Computed values

Within r²SCAN, GaRu<sub>3</sub>Y<sub>4</sub> [P4/mmm] is found to have a resistivity times mean free path along worst axis of 12.8 ×10⁻¹⁶ Ω m².

Within r²SCAN, CaIn<sub>4</sub>Y<sub>5</sub> [P4/mmm] is found to have a resistivity times mean free path along worst axis of 65.9 ×10⁻¹⁶ Ω m².